Simulation summary

* Ba$_2$LaO$_6$Ta [No. 12]: r²SCAN unit-cell volume (20 atoms) 323.8 Å³
* AlCr$_2$O$_6$V [No. 146]: r²SCAN+U unit cell volume (hexagonal axes) 286.2 Å³, number of atoms in the cell 30